{"formula": "Fe3Rh2Pt3", "sg": "Immm", "xc": "r2SCAN", "EFG Vzz (Rh) [×10²¹ V/m²]": -1.82}
{"formula": "Ca3Pd2Sb2", "sg": "Pbcm", "xc": "r2SCAN", "EFG Vzz (Pd) [×10²¹ V/m²]": 20.2, "ηQ(Pd)": 0.06, "Pd quadrupolar coupling magnitude [MHz]": 322, "Pd NQR frequency ν_NQR (highest line) [MHz]": 96.7}
{"formula": "PtSi", "sg": "I4/mcm", "xc": "r2SCAN", "EFG Vzz (Si) [×10²¹ V/m²]": 2.48, "ηQ(Si)": 0.55}
{"formula": "Sr6PdAu2", "sg": "Pnnm", "xc": "r2SCAN", "EFG Vzz (Pd) [×10²¹ V/m²]": -1.23, "ηQ(Pd)": 0.23, "Pd quadrupolar coupling magnitude [MHz]": 19.6, "Pd NQR frequency ν_NQR (highest line) [MHz]": 5.82}